DFT results

Within PBEsol, half-Heusler LaPtBi (space group F-43m) is found to have an average surface energy γ<sub>avg</sub> of the Wulff particle of 0.959 J m⁻², a flatness of the Wulff construction of 1, an elongation of the Wulff shape of 1, a sphericity of the Wulff shape of 0.94 and an energy of formation for a particle 5 nanometres in size of -0.820 eV/atom.
Within PBEsol, Sc<sub>2</sub>SbS (space group #166) is found to have an average surface energy γ<sub>avg</sub> of the Wulff particle of 0.566 J m⁻², a surface area fraction of the dominant form on the equilibrium crystal shape of 100 %, a flatness of the Wulff construction of 1, an elongation of the Wulff shape of 1.04, a sphericity of the Wulff shape of 0.81 and an energy of formation for a particle 5 nanometres in size of -1.350 eV/atom.